PBEsol+DMFT gives NbGeO4 (Cmmm) an electronic heat capacity coefficient γ of 5.238 mJ/(mol K²).
PBEsol+DMFT gives VNbSSe3 (P3m1) an electronic heat capacity coefficient γ of 14.856 mJ/(mol K²).
PBEsol+DMFT predicts that Fe5Si7 (I4mm) (-1% biaxial strain in the (001) plane) has an electronic heat capacity coefficient γ of 47.51 mJ/(mol K²).
PBEsol+DMFT gives VTiB2 (Amm2) an electronic heat capacity coefficient γ of 5.532 mJ/(mol K²).
PBEsol+DMFT gives Co2ZrSi2 (I4/mmm) (-3% uniaxial strain along [100]) an electronic heat capacity coefficient γ of 6.470 mJ/(mol K²).
PBEsol+DMFT gives Co4PtHf (F-43m) an electronic heat capacity coefficient γ of 84.60 mJ/(mol K²).
PBEsol+DMFT gives BiZrTi (P4/nmm) (on the lattice of ScZrBi) an electronic heat capacity coefficient γ of 20.448 mJ/(mol K²).
PBEsol+DMFT predicts that ZrNi2Hg3 (P6/mmm) has an electronic heat capacity coefficient γ of 11.922 mJ/(mol K²).